Task: estimate the r2SCAN meta-GGA result for cubic PtThGe [F-43m].
Answer: unit-cell volume 290.4 Å³ and number of atoms in the cell 12

Task: estimate the r²SCAN+U result for alpha-MnNaO2 [C2/m].
Answer: cell volume V 86.32 Å³ and number of atoms in the cell 8

Q: What does MACE-MPA-0 (machine-learned potential) give for Heusler MnCo2Si [Fm-3m]?
A: The unit cell volume (Z = 4) is 176.2 Å³.

Task: estimate the r2SCAN meta-GGA result for monoclinic La3Ge2Br3 [C2/m].
Answer: cell volume 970.2 Å³, number of formula units Z 4 and volume per atom 30.32 Å³